Formula	Space group	System	Method	Remark	Result	expt.
InSiSe3	C2/m	fluorine-on-selenium substitution, Wyckoff 4i, x = 0.31, y = 0, z = 0.39, growth conditions giving the defect its lowest formation energy	r2SCAN+rVV10 with HSE06 band edges	-	energy of defect formation with the Fermi level at the gap centre 0.62 eV	-
InGaAsP	R3m	-	r2SCAN+rVV10	-	max. phonon frequency 343 1/cm; highest zone-center longitudinal optical phonon frequency 342 1/cm; phonon band center 191 1/cm; θ_D (from mean phonon frequency) 366 K; largest phonon band gap 23 1/cm; zero-point energy (ZPE) 35.5 meV atom⁻¹	-
Ti4C2SbS	P-6m2	121Sb Mössbauer effect	r2SCAN	-	Sb isomer shift relative to InSb -0.18 mm/s; nuclear quadrupole coupling constant of antimony 11.08 mm/s; Sb-site V_zz -25.3 ×10²¹ V/m²; (V_xx − V_yy)/V_zz at the Sb site 0.00	-
RuCoAl	F-43m	neutral vacant ruthenium site, 24-atom supercell, elemental reference states	r2SCAN	doubtful: it includes the strain energy of another functional's geometry	formation enthalpy 1.32 eV	-
ordered Ga0.125Al0.875N	Cm	-	r2SCAN	-	Ga-site V_zz 1.02 ×10²¹ V/m²; (V_xx − V_yy)/V_zz at the Ga site 0.04; magnitude of e²qQ/h at the Ga site 4.20 MHz; highest pure quadrupole resonance frequency of gallium 2.10 MHz	-
La2H4Se	R-3m	-	r2SCAN	-	ρ_calc 5.55 g/cm3; E_compound − E_competing phases -19 meV atom⁻¹; cohesive energy of the solid 3.98 eV atom⁻¹	-
RbAuF6	R-3	-	r2SCAN+rVV10	doubtful	electron effective mass m* 5.05 mₑ	-
ilmenite-type LiNbO3	R-3	-	HSE06	-	theoretical VBM–CBM gap 5.50 eV	LiNbO3 (R3c): band gap 4.0 eV (approximate value)
Li2MnIrO6	C2	-	r2SCAN+U shifted to the HSE06 gap	-	static refractive index n(0) 2.53; ε_inf 6.40; refractive index at 589 nm 2.96; optical birefringence (λ → ∞) 0.280; birefringence at 589 nm 0.166; photon energy hν at the 1 per micron onset of direct absorption 2.00 eV	-
Li3Ce2ScSe6	C2/m	-	r2SCAN	-	mean Li Bader volume 4.2 Å³; mean Ce Bader volume 20.8 Å³; mean Sc Bader volume 11.1 Å³; mean Se Bader volume 37.1 Å³	-
lutetium niobate	P2/c	vacant lutetium site, at the defect's most favorable μ limit	r2SCAN with HSE06 band edges	further charges may be stable	ΔE_f(q = +3) with the Fermi energy at the VBM 4.08 eV; ΔE_f(q = +2) with the Fermi energy at the VBM 3.79 eV; ΔE_f(q = +1) with the Fermi energy at the VBM 4.67 eV; ΔE_f(q = 0) with the Fermi energy at the VBM 5.79 eV; ΔE_f(q = -1) with the Fermi energy at the VBM 7.18 eV; ΔE_f(q = -3) with the Fermi energy at the VBM 9.95 eV	-
Li2Si2O5	Pbcn	-	r2SCAN	-	electron effective mass for density of states calculations 0.55 mₑ; N_C (300 K) 1e+19 cm^-3; energy separation to the next conduction band 0.44 eV; valence-band hole effective mass 6.3 mₑ; hole density-of-states effective mass 10 mₑ; valence-band effective DOS at 300 K 8e+20 cm^-3	-
Y2MgPd4Ge3	P-4m2	-	r2SCAN	-	σ_abs/V for a small spherical nanoparticle in water at λ = 400–700 nm 24 μm²/μm³; σ_abs/V for a small spherical nanoparticle in water at λ = 700–1350 nm 7.0 μm²/μm³	-
Ba8FeNb6O24	C2/m	-	HSE06	-	ε_inf 4.50; n 2.12; birefringence magnitude 0.088; below-bandgap Fresnel reflectance 0.129; electronic part of the polarisability (α_el) 71.1 Å³ per formula unit	-
MgCd2WN4	I-42m	-	PET-MAD-S 1.6 (machine-learned potential)	-	shear modulus (VRH average) 47.59 GPa; E_Hill 126.1 GPa; C11 159.8 GPa; C12 94.85 GPa; C13 100.7 GPa; C33 171.8 GPa	-
C2/m CuAl(001) on F-43m AlSb(100), fit 2	-	-	r2SCAN+rVV10 with HSE06 band edges	this method failed a lab check: a barrier's change between two metals on one substrate	n-type Schottky barrier 1.20 eV; p-type Schottky barrier 0.357 eV	-
TbH2I	R-3m	-	r2SCAN+rVV10	-	m_n* parallel to the (001) plane 0.96 mₑ; effective mass of electrons along the crystallographic c axis 2.3 mₑ	-
Ca2Au3InAl4	P-4m2	-	r2SCAN	-	magnitude of e²qQ/h at the In site 187 MHz; highest pure quadrupole resonance frequency of indium 31.2 MHz	-
BaCuZnSn2	I-4m2	-	r2SCAN	-	σ_abs/V for a small spherical nanoparticle in water at λ = 400–700 nm 14 μm²/μm³; σ_abs/V for a small spherical nanoparticle in water at λ = 700–1350 nm 7.6 μm²/μm³	-
pyroxene-type BiGaO3	-	-	r2SCAN+rVV10	-	highest AO figure of merit for longitudinal acoustic waves 3.64 10⁻¹⁵ s³/kg; Brillouin figure (n⁷p²/ρv)_max 118.9 10⁻⁹ m² s/kg; dn_avg/dP 4.35 10⁻³ per GPa; maximum stress-optic coefficient 11.7 per TPa	-
Y3Ir2PdAl3	P-62m	-	r2SCAN	-	DOS(E_F) 0.52 per eV per atom	-
C3H5N4NaO6	P21/c	-	r2SCAN + spin-orbit coupling	-	valence-band spin splitting 0.00 meV; linear-in-k valence-band spin-splitting parameter 0.00 eV Å; conduction-band spin splitting 0.00 meV; linear spin-splitting coefficient of the conduction band 0.00 eV Å	-
Al3PSb2	I-4m2	biaxially strained by -4.5% in the (001) plane, cell otherwise fixed	PET-OMAD-S (machine-learned potential)	-	ΔE vs. the undeformed cell 48.49 meV atom⁻¹; mean in-plane stress σ_∥ (positive = tensile) -7.324 GPa	-
barium arsenate	R-3m	conduction electrons	r2SCAN + spin-orbit coupling	-	maximum PF/τ at 300 K 2.7 ×10¹⁰ W/(m K² s); maximum PF/τ at 600 K 7.4 ×10¹⁰ W/(m K² s); maximum PF/τ at 900 K 13 ×10¹⁰ W/(m K² s)	-